* cubic Nb1 Re2 Ta1 (space group Fm-3m, no. 225): PBEsol volume of the conventional unit cell 254.9 Å³, number of formula units Z 4, volume per atom 15.93 Å³
* L12 YAl₃ (space group Pm-3m, no. 221): r2SCAN volume of the conventional unit cell (4 atoms) 76.52 Å³, volume per atom 19.13 Å³
* orthorhombic As1 Ru1 V1 (space group Pnma, no. 62): PBEsol volume of the conventional unit cell 168.4 Å³, number of formula units Z 4
* orthorhombic Al2 Ni1 Sc1 (space group Cmcm, no. 63): BEEF-vdW volume of the conventional unit cell 256.6 Å³, number of formula units Z 4
* orthorhombic Au1 B4 Ba2 Pt2 Rh1 (space group C222, no. 21): LDA volume of the conventional unit cell (Z = 2) 340.8 Å³
* monoclinic Sb2 Te3 (space group P2₁/m, no. 11): HISS volume of the conventional unit cell 353.2 Å³, number of formula units Z 2
* orthorhombic Rb2 Se5 (space group P2₁2₁2₁, no. 19): r2SCAN+rVV10 volume of the conventional unit cell (Z = 4) 876.1 Å³
* CrS2 (space group Fmm2): rev-vdW-DF2 volume of the conventional unit cell 194.5 Å³, number of formula units Z 4
* orthorhombic Hg4 S2 Se1 Te1 (space group Amm2, no. 38): r2SCAN volume of the conventional unit cell 468.7 Å³, number of formula units Z 2
* Rb3Li2I5 (space group Immm): LDA volume of the conventional unit cell 677.5 Å³, number of atoms in the cell 20, volume per atom 33.87 Å³
* triclinic Ag1 Bi1 P2 S6 (space group P-1, no. 2): rev-vdW-DF2 volume of the conventional unit cell (20 atoms) 440.0 Å³
* cubic Cd2 Nb2 O7 (space group Fd-3m, no. 227): r2SCAN volume of the conventional unit cell 1122 Å³, number of formula units Z 8